Calculated properties

Formula, Space group, Method, Result
CuAg₃I₄, P-43m, PET-OMAD-S (machine-learned potential), transverse elastic wave velocity in the polycrystal 1.109 km s⁻¹; ΘD (elastic) 118.2 K
Na2Ba3Te2F4, I4/mmm, r2SCAN, minimum direct band gap in r2SCAN (starting point of the model) 3.20 eV